Compound	Space group	Functional	Result
SrRhPdGa$_2$	P4/nmm, #129	DFT (r2SCAN)	V$_{zz}$(Pd) 7.97 ×10²¹ V/m²; η$_Q$(Pd) 0.00; Pd NQCC (absolute value) 127 MHz; max. NQR freq. (Pd) 38.1 MHz
NiCu$_3$Au$_4$	Pmmm, #47	DFT (r2SCAN)	V$_{zz}$(Ni) 1.19 ×10²¹ V/m²; η$_Q$(Ni) 0.87; Ni NQCC (absolute value) 4.65 MHz; max. NQR freq. (Ni) 2.60 MHz
TaNb$_4$Mn$_5$	P4/mmm, #123	DFT (r2SCAN)	V$_{zz}$(Ta) 0.47 ×10²¹ V/m²; η$_Q$(Ta) 0.00; Ta NQCC (absolute value) 36.3 MHz; max. NQR freq. (Ta) 7.79 MHz
TaFeNiRu	Pmmm	DFT (r2SCAN)	V$_{zz}$(Ni) 2.37 ×10²¹ V/m²; η$_Q$(Ni) 0.12; Ni NQCC (absolute value) 9.29 MHz; max. NQR freq. (Ni) 4.65 MHz; V$_{zz}$(Ru) -5.59 ×10²¹ V/m²; η$_Q$(Ru) 0.22
Hf$_4$GeAs	P4/mcc, #124	DFT (r2SCAN)	V$_{zz}$(Hf) 7.27 ×10²¹ V/m²; η$_Q$(Hf) 0.92; Hf NQCC (absolute value) 593 MHz; max. NQR freq. (Hf) 115 MHz; V$_{zz}$(Ge) 12.5 ×10²¹ V/m²; η$_Q$(Ge) 0.00
Ag$_2$HgOCl$_2$	Cmc2$_1$, #36	DFT (r2SCAN)	V$_{zz}$(Cl) 6.35 ×10²¹ V/m²; η$_Q$(Cl) 0.96; Cl NQCC (absolute value) 12.5 MHz; max. NQR freq. (Cl) 7.17 MHz
ScTi$_3$S$_6$	P-1, #2	DFT (r2SCAN)	V$_{zz}$(Sc) -2.96 ×10²¹ V/m²; η$_Q$(Sc) 0.15; Sc NQCC (absolute value) 15.8 MHz; max. NQR freq. (Sc) 3.37 MHz
Pb2As2Po5	P-3m1	r2SCAN+rVV10	V$_{zz}$(Pb) -1.09 ×10²¹ V/m²; η$_Q$(Pb) 0.00; V$_{zz}$(As) -2.32 ×10²¹ V/m²; η$_Q$(As) 0.00; As NQCC (absolute value) 17.4 MHz; max. NQR freq. (As) 8.71 MHz
AgCu$_2$SiS$_4$	I-42m, #121	DFT (r2SCAN)	V$_{zz}$(Si) -0.42 ×10²¹ V/m²; η$_Q$(Si) 0.00; V$_{zz}$(S) 8.54 ×10²¹ V/m²; η$_Q$(S) 0.04; S NQCC (absolute value) 14.3 MHz; max. NQR freq. (S) 7.16 MHz
Ca$_2$AuZnN	P2$_1$/m, #11	DFT (r2SCAN)	V$_{zz}$(Zn) -10.6 ×10²¹ V/m²; η$_Q$(Zn) 0.20; Zn NQCC (absolute value) 31.2 MHz; max. NQR freq. (Zn) 9.30 MHz; V$_{zz}$(N) 3.09 ×10²¹ V/m²; η$_Q$(N) 0.49
Ba$_4$AgGe$_3$	Pmm2, #25	DFT (r2SCAN)	V$_{zz}$(Ag) -15.6 ×10²¹ V/m²; η$_Q$(Ag) 0.75
CuAgZn$_2$	P4/mmm, #123	DFT (r2SCAN)	V$_{zz}$(Zn) 0.16 ×10²¹ V/m²; η$_Q$(Zn) 0.50; Zn NQCC (absolute value) 0.473 MHz; max. NQR freq. (Zn) 0.136 MHz
Ru$_2$ZnSi$_2$	P4/mbm, #127	DFT (r2SCAN)	V$_{zz}$(Ru) 3.40 ×10²¹ V/m²; η$_Q$(Ru) 0.95; Ru NQCC (absolute value) 37.8 MHz; max. NQR freq. (Ru) 10.1 MHz; V$_{zz}$(Zn) 11.4 ×10²¹ V/m²; η$_Q$(Zn) 0.00
Ca2YBiO6	R-3	DFT (r2SCAN)	V$_{zz}$(Ca) 4.34 ×10²¹ V/m²; η$_Q$(Ca) 0.00; Ca NQCC (absolute value) 4.29 MHz; max. NQR freq. (Ca) 0.918 MHz; V$_{zz}$(Y) 5.72 ×10²¹ V/m²; η$_Q$(Y) 0.00
HfSe	P-6m2, #187	DFT (r2SCAN)	V$_{zz}$(Hf) 6.06 ×10²¹ V/m²; η$_Q$(Hf) 0.00; Hf NQCC (absolute value) 494 MHz; max. NQR freq. (Hf) 106 MHz; V$_{zz}$(Se) 4.25 ×10²¹ V/m²; η$_Q$(Se) 0.00
Ti$_{10}$BBi$_6$	P-31m, #162	DFT (r2SCAN)	V$_{zz}$(B) -0.21 ×10²¹ V/m²; η$_Q$(B) 0.00; B NQCC (absolute value) 0.211 MHz; max. NQR freq. (B) 0.105 MHz; V$_{zz}$(Bi) -32.6 ×10²¹ V/m²; η$_Q$(Bi) 0.82
CsHI$_4$	P-1, #2	r2SCAN+rVV10	V$_{zz}$(Cs) 4.16 ×10²¹ V/m²; η$_Q$(Cs) 0.34; Cs NQCC (absolute value) 0.345 MHz; max. NQR freq. (Cs) 0.073 MHz; V$_{zz}$(H) 1.11 ×10²¹ V/m²; η$_Q$(H) 0.02
CaAgSeBr	R-3m, #166	r2SCAN+rVV10	V$_{zz}$(Se) 5.41 ×10²¹ V/m²; η$_Q$(Se) 0.00; V$_{zz}$(Br) -3.06 ×10²¹ V/m²; η$_Q$(Br) 0.00; Br NQCC (absolute value) 22.9 MHz; max. NQR freq. (Br) 11.4 MHz
Pt3Bi2	Ibam	DFT (r2SCAN)	V$_{zz}$(Bi) 23.0 ×10²¹ V/m²; η$_Q$(Bi) 0.32; Bi NQCC (absolute value) 234 MHz; max. NQR freq. (Bi) 38.7 MHz
MgAg6Ga	P4/mmm	DFT (r2SCAN)	V$_{zz}$(Mg) -0.33 ×10²¹ V/m²; η$_Q$(Mg) 0.00; Mg NQCC (absolute value) 1.60 MHz; max. NQR freq. (Mg) 0.479 MHz; V$_{zz}$(Ga) 0.63 ×10²¹ V/m²; η$_Q$(Ga) 0.00
RbK3Zn2Pb2	Pm	DFT (r2SCAN)	V$_{zz}$(Rb) -2.38 ×10²¹ V/m²; η$_Q$(Rb) 0.31; Rb NQCC (absolute value) 7.70 MHz; max. NQR freq. (Rb) 3.91 MHz; V$_{zz}$(Zn) -11.7 ×10²¹ V/m²; η$_Q$(Zn) 0.30
SrAg3Cd2	P6/mmm	DFT (r2SCAN)	V$_{zz}$(Cd) -6.29 ×10²¹ V/m²; η$_Q$(Cd) 0.00
CmFe$_2$AsN	Cmcm, #63	DFT (r2SCAN)	V$_{zz}$(Fe) -2.14 ×10²¹ V/m²; η$_Q$(Fe) 0.63; V$_{zz}$(As) 1.09 ×10²¹ V/m²; η$_Q$(As) 0.91; As NQCC (absolute value) 8.23 MHz; max. NQR freq. (As) 4.65 MHz
Ba2Ta2O7	C2/m	DFT (r2SCAN)	V$_{zz}$(Ba) 8.90 ×10²¹ V/m²; η$_Q$(Ba) 0.57; Ba NQCC (absolute value) 50.8 MHz; max. NQR freq. (Ba) 26.7 MHz; V$_{zz}$(Ta) 14.4 ×10²¹ V/m²; η$_Q$(Ta) 0.17
Mg$_{14}$ZrV	Amm2, #38	DFT (r2SCAN)	V$_{zz}$(Zr) 2.80 ×10²¹ V/m²; η$_Q$(Zr) 0.80; Zr NQCC (absolute value) 11.9 MHz; max. NQR freq. (Zr) 3.25 MHz; V$_{zz}$(V) -0.55 ×10²¹ V/m²; η$_Q$(V) 0.14
Rh$_2$Se$_3$	R-3c, #167	DFT (r2SCAN)	V$_{zz}$(Rh) 1.39 ×10²¹ V/m²; η$_Q$(Rh) 0.00; V$_{zz}$(Se) -11.6 ×10²¹ V/m²; η$_Q$(Se) 0.28
CsAuF$_4$	Immm, #71	DFT (r2SCAN)	V$_{zz}$(Cs) -5.38 ×10²¹ V/m²; η$_Q$(Cs) 0.11; Cs NQCC (absolute value) 0.446 MHz; max. NQR freq. (Cs) 0.096 MHz
Ba$_3$LaY$_2$Te$_6$	C2/m, #12	r2SCAN+rVV10	V$_{zz}$(La) 1.07 ×10²¹ V/m²; η$_Q$(La) 0.48; La NQCC (absolute value) 5.33 MHz; max. NQR freq. (La) 1.11 MHz; V$_{zz}$(Y) 0.20 ×10²¹ V/m²; η$_Q$(Y) 0.21
C5H9N3O	P21/c	r2SCAN+rVV10	V$_{zz}$(O) -15.9 ×10²¹ V/m²; η$_Q$(O) 0.99; O NQCC (absolute value) 9.82 MHz; max. NQR freq. (O) 2.60 MHz
LaFeSiN	P4/nmm	DFT (r2SCAN)	V$_{zz}$(La) -4.14 ×10²¹ V/m²; η$_Q$(La) 0.00; La NQCC (absolute value) 20.6 MHz; max. NQR freq. (La) 4.42 MHz; V$_{zz}$(Fe) -3.75 ×10²¹ V/m²; η$_Q$(Fe) 0.00
Sc2ZrAu4Zn2	Amm2	DFT (r2SCAN)	V$_{zz}$(Sc) -1.35 ×10²¹ V/m²; η$_Q$(Sc) 0.71; Sc NQCC (absolute value) 7.18 MHz; max. NQR freq. (Sc) 1.46 MHz; V$_{zz}$(Zr) -1.72 ×10²¹ V/m²; η$_Q$(Zr) 0.00
YSc$_2$MgO	P4/mmm, #123	DFT (r2SCAN)	V$_{zz}$(Y) -0.67 ×10²¹ V/m²; η$_Q$(Y) 0.00; V$_{zz}$(Sc) -1.42 ×10²¹ V/m²; η$_Q$(Sc) 0.13; Sc NQCC (absolute value) 7.58 MHz; max. NQR freq. (Sc) 1.62 MHz